DFT results

When amorphous Hf70Zn30 oxide is calculated with r2SCAN+rVV10 (remark: a learned potential made the glass), the vibrational entropy at 300 K is 2.56 k_B per atom and the ZPE is 64.8 meV/atom. We ran r2SCAN+rVV10 on non-crystalline Ge25Sb25Te50 (remark: a learned potential made the glass) and found that its vibrational entropy at 300 K is 5.75 k_B per atom and its ZPE is 19.0 meV/atom.